Computed values

Y₂Sc₃Pd₄Si₆ [Immm] was studied in r2SCAN, where its energy above the ground-state hull equals 40 meV per atom, its cohesive energy (E_coh) equals 5.28 eV atom⁻¹, its density of states at the Fermi energy equals 0.29 per eV per atom, its bare electronic specific heat coefficient γ equals 10.1 mJ/(mol K²) and its theoretical density equals 5.70 g/cc.